{"compound": "monoclinic MgMoSe4", "space_group": "P2/c", "method": "PET-OMAD-S (machine-learned potential)", "volume of the conventional unit cell (12 atoms) [Å³]": 272.8}
{"compound": "NiAs-type MgTe", "space_group": "P63/mmc", "method": "DFT (LDA)", "volume of the conventional unit cell (Z = 2) [Å³]": 103.6}